DFT results

Compound & Space group & System & Functional & Remark & Surface energy [J/m^2] \\
\hline
tetragonal Nb$_2$Co intermetallic & I4/mcm, No. 140 & (321) facet, spin polarisation off & r²SCAN & - & 2.72 \\
Cs5Te3 & I4/m & (121) surface & r²SCAN & - & 0.16 \\
orthorhombic AgBa$_4$LiNa$_2$Te$_4$F$_4$ (110) & P222, No. 16 & - & r2SCAN+rVV10 & - & 0.69 \\
tetragonal CdGa$_2$SnAs$_4$ (cadmium gallium tin arsenide) & I$\bar{4}$2m, No. 121 & (110) facet & r2SCAN+rVV10 & - & 0.74 \\
hexagonal MgTaAs$_2$ (magnesium tantalum arsenide) & P6$_3$/mmc, No. 194 & (10$\bar{1}$1) facet & r²SCAN & - & 1.08 \\
cubic TaCoZn$_2$ intermetallic & Fm$\bar{3}$m, No. 225 & (100) facet & r²SCAN & perhaps lowered by a distortion & 1.96 \\
orthorhombic Y$_2$Ru$_4$IrB$_4$ (yttrium ruthenium iridium boride) & Fmmm, No. 69 & (010) facet, terminated by a half-occupied layer of Y$_2$Ir over 2 B & r²SCAN & - & 1.99 \\
tetragonal Cu$_2$Te$_2$O$_5$Cl$_2$ (001) & P$\bar{4}$, No. 81 & terminated by Cu$_2$O$_2$ over 2 Cl & r²SCAN & - & 0.33 \\
CoAg2Cu3 & P-3m1 & (10-10) surface, 6.9 Å film & HSE06 & doubtful: it includes the strain energy of another functional's geometry & 1.09 \\
Fe2Co3 & I4/mmm & (107) surface & r²SCAN & - & 2.81 \\
tetragonal Sr$_5$AgZn$_4$ intermetallic & P4/mmm, No. 123 & (110) facet, film thickness 10.7 Å & r²SCAN & - & 0.57 \\
O3-ScNaO$_2$ (10$\bar{1}$7) & - & - & r²SCAN & - & 1.02 \\
MAX-phase AlTi$_2$N (10$\bar{1}$0) & - & film thickness 10.3 Å & r²SCAN & - & 2.76 \\
tetragonal Co$_2$NiAl$_5$ intermetallic & I4mm, No. 107 & (100) facet, film thickness 5.9 Å & SevenNet-0 (machine-learned potential) & - & 1.25 \\
rhombohedral Ca$_4$Fe$_{14}$O$_{25}$ (calcium iron oxide) & R32, No. 155 & (11$\bar{2}$0) facet & r2SCAN+U & - & 0.97 \\
Zr3Ni4Si2 & P-62m & (10-10) surface, 5.4 Å film & r2SCAN+rVV10 & - & 2.59 \\
monoclinic La$_5$Y$_3$O$_{12}$ (lanthanum yttrium oxide) & Pm, No. 6 & (11$\bar{1}$) facet & r²SCAN & - & 0.99 \\
monoclinic Ti$_6$In$_2$O (titanium indium oxide) & C2/m, No. 12 & (401) facet & r²SCAN & - & 1.63 \\
rhombohedral BeSiO$_3$ (11$\bar{2}$6) & R$\bar{3}$c, No. 167 & - & r²SCAN & - & 0.77 \\
tetragonal Ag$_2$ZnIn$_7$ intermetallic & I4/mmm, No. 139 & (111) facet & r²SCAN & - & 0.52 \\
rhombohedral Sb$_8$Te$_9$ (10$\bar{1}$1) & R$\bar{3}$m, No. 166 & - & r²SCAN & perhaps lowered by a distortion & 0.27 \\
monoclinic Rb$_2$SnTe$_4$ (rubidium tin telluride) & P2$_1$/m, No. 11 & (101) facet & r2SCAN+rVV10 & - & 0.23 \\
tetragonal HfZrTi$_2$N$_4$ (hafnium zirconium titanium nitride) & P4mm, No. 99 & (110) facet, film thickness 11.0 Å & MS-B86bl & doubtful: it includes the strain energy of another functional's geometry & 1.20 \\
C10H8 & P21/c & (001) surface & r2SCAN+rVV10 & - & 0.10 \\